{"formula": "HfPtS2Se2", "sg": "Imm2", "xc": "PBE", "conventional cell volume [Å³]": 554.5, "number of formula units Z": 4}
{"formula": "Pt3S4Se2", "sg": "C2/m", "xc": "r2SCAN+D3(BJ)", "conventional cell volume (Z = 2) [Å³]": 352.1}
{"formula": "Y3C2", "sg": "P-3m1", "xc": "MACE-MPA-0 (machine-learned potential)", "conventional cell volume (Z = 1) [Å³]": 106.6}
{"formula": "UAl2", "sg": "P63/mmc", "xc": "r2SCAN", "conventional cell volume (12 atoms) [Å³]": 234.2}
{"formula": "hexagonal hafnium diboride", "xc": "PBEsol", "conventional cell volume [Å³]": 29.20, "number of formula units Z": 1}
{"formula": "KZnP", "sg": "P-6m2", "xc": "r2SCAN", "conventional cell volume (Z = 1) [Å³]": 72.73, "volume per atom [Å³]": 24.25}
{"formula": "Ni2SnSe3", "sg": "P21", "xc": "r2SCAN", "conventional cell volume (12 atoms) [Å³]": 220.7, "volume per atom [Å³]": 18.39}
{"formula": "ReCoCu2AuGe", "sg": "C2/m", "xc": "r2SCAN", "conventional cell volume [Å³]": 988.6, "number of formula units Z": 12}
{"formula": "CoNi5", "sg": "P-6m2", "xc": "PET-OMat-S (machine-learned potential)", "conventional cell volume [Å³]": 64.84, "number of atoms in the cell": 6, "volume per atom [Å³]": 10.81}
{"formula": "ZrIn2", "sg": "I41/amd", "xc": "r2SCAN", "conventional cell volume (24 atoms) [Å³]": 531.4, "volume per atom [Å³]": 22.14}
{"formula": "RuAl4", "sg": "Cmmm", "xc": "r2SCAN", "conventional cell volume (10 atoms) [Å³]": 162.0}
{"formula": "Cs2TiBr5I", "sg": "I4mm", "xc": "HSE06", "conventional cell volume [Å³]": 688.2, "number of formula units Z": 2}
{"formula": "BaSb2O6", "sg": "P-31m", "xc": "r2SCAN", "conventional cell volume (Z = 1) [Å³]": 142.5, "volume per atom [Å³]": 15.83}
{"formula": "LiAlSiS4", "sg": "I-4", "xc": "r2SCAN", "conventional cell volume (Z = 2) [Å³]": 290.2}
{"formula": "Ga2SbBi", "sg": "P-4m2", "xc": "r2SCAN+SOC", "conventional cell volume (Z = 1) [Å³]": 122.0, "volume per atom [Å³]": 30.50}
{"formula": "Y2Pt2Zn", "sg": "Immm", "xc": "PET-MAD-S 1.6 (machine-learned potential)", "conventional cell volume [Å³]": 205.1, "number of formula units Z": 2, "volume per atom [Å³]": 20.51}
{"formula": "Sc2SbSe", "sg": "Pmmn", "xc": "r2SCAN", "conventional cell volume (Z = 2) [Å³]": 187.0}
{"formula": "Zr2AsS", "sg": "R-3m", "xc": "r2SCAN+rVV10", "conventional cell volume (hexagonal axes, Z = 3) [Å³]": 226.8, "volume per atom [Å³]": 18.90}
{"formula": "Hg3In3As2PSe3", "sg": "Cm", "xc": "r2SCAN", "conventional cell volume (24 atoms) [Å³]": 682.9}
{"formula": "Na2Pt", "sg": "Fm-3m", "xc": "PBEsol", "conventional cell volume (Z = 4) [Å³]": 304.0}
{"formula": "ZnMoN2", "sg": "P63/mmc", "xc": "r2SCAN", "conventional cell volume [Å³]": 78.16, "number of formula units Z": 2}
{"formula": "Y7BiMn8Te8O48", "sg": "P-1", "xc": "r2SCAN+U", "conventional cell volume [Å³]": 901.4, "number of atoms in the cell": 72, "volume per atom [Å³]": 12.52}
{"formula": "CaAu2Sn2", "sg": "I4/mmm", "xc": "HSE06", "conventional cell volume (10 atoms) [Å³]": 246.8}
{"formula": "TiAuZnSn", "sg": "Pmmm", "xc": "optB86b-vdW", "conventional cell volume [Å³]": 69.91, "number of formula units Z": 1, "volume per atom [Å³]": 17.48}